Calculated properties

compound	space group	functional	net magnetic moment per formula unit [μB]
monoclinic Cu4MgO5	C2/c	r2SCAN	0.00
Zr3O7	P-1	r2SCAN+rVV10	0.00